Within r2SCAN+rVV10, the (20-1) surface of Ba2MgAl2As4 (space group C2/m) (ending in half a plane of Mg over As) is found to have a Mg surface-atom displacement along the outward normal, referenced to the slab center of -0.73 Å.

Within DFT-r2SCAN, the (10-11) surface of La2RhAl3 (space group P63/mmc) (ending in half a plane of Rh over 2 Al) is found to have a Rh surface-atom displacement along the outward normal, referenced to the slab center of -0.51 Å.

Within DFT-r2SCAN, the (100) CuAsSe surface (space group Pbcn) (CuSe-terminated, with As beneath) is found to have a Se surface-atom displacement along the outward normal, referenced to the slab center of 0.05 Å and a Cu surface-atom displacement along the outward normal, referenced to the slab center of -0.46 Å.

the (010) Zr₃InN surface (space group Cmcm) (terminated by half a layer of In, with 2 Zr beneath) was studied in DFT-r2SCAN, where its In surface-atom displacement along the outward normal, referenced to the slab center equals 0.05 Å.